Simulation summary

r2SCAN+rVV10 run on monolayer ZrSe3 on Bi(01-12) (remark: the sheet didn't stay whole) finished: unrelaxed work of separation = 0.554 J/m², work function of the contact = 4.188 eV
r2SCAN with HSE06's shift run on a-SiO2-B2O3-GeO2 (molar ratio 71.3:14.9:13.8) (remark: a learned potential made the glass) finished: calculated Tauc gap = 6.553 eV, refractive index at 633 nm = 1.501